Simulation summary

When TiReSi [P-62m] is calculated with r2SCAN meta-GGA, the volume of the conventional unit cell (Z = 3) is 128.4 Å³.